DFT results

According to DFT (PBEsol), trigonal CSi3 [No. 164] has a unit cell volume of 116.3 Å³ and a number of formula units Z of 2. At the PET-OMat-S (machine-learned potential) level, Mn2BiBr [P3m1] (remark: doubtful: it relaxed to a cell whose proportions differ from the given one's by over 8%) shows a unit cell volume (Z = 1) of 99.09 Å³.